Simulation summary

blue gold (In2Au) by r²SCAN → unit-cell volume 283.8 Å³, number of formula units Z 4
ZrSiTe [P4/nmm, #129] by optB88-vdW → unit-cell volume (Z = 2) 139.1 Å³
Zn2TeS [Cm, #8] by HSEsol → unit-cell volume 372.8 Å³, number of formula units Z 4
VTl3SeS3 [R3m, #160] by GGA-PBEsol → unit-cell volume (hexagonal axes) 632.7 Å³, number of formula units Z 3, volume per atom 26.36 Å³
SnSrO2 [Cmc2_1, #36] by LDA → unit-cell volume 259.4 Å³, number of formula units Z 4
GaBN2 [P-6m2] by r2SCAN+rVV10 → unit-cell volume (Z = 1) 47.57 Å³
B27-TiB by r²SCAN → unit-cell volume (Z = 4) 84.72 Å³
Cd6SrRa2As6 [P-31m, #162] by r²SCAN → unit-cell volume 419.4 Å³, number of formula units Z 1, volume per atom 27.96 Å³
α-Ta2C [P-3m1, #164] by PET-MAD-S 1.6 (machine-learned potential) → unit-cell volume 41.48 Å³, number of atoms in the cell 3
IrRuZrSc [F-43m, #216] by AM05 → unit-cell volume 264.8 Å³, number of atoms in the cell 16
AgCuSc2 [P4/mmm, #123] by r²SCAN → unit-cell volume 73.64 Å³, number of atoms in the cell 4, volume per atom 18.41 Å³
Bi2AuSr4 [R-3m, #166] by r2SCAN+rVV10 → unit-cell volume (hexagonal axes) 747.8 Å³, number of formula units Z 3